DFT results

C2H6Hg [No. 14]
functional: r2SCAN+D3(BJ)
remark: doubtful
hole mass (harmonic mean over directions): 2.149 m_e